DFT results

| crystal | symmetry | method | unit cell volume (5 atoms) [Å³] |
|---|---|---|---|
| La3FeSb | P4mm | OFR2 | 138.6 |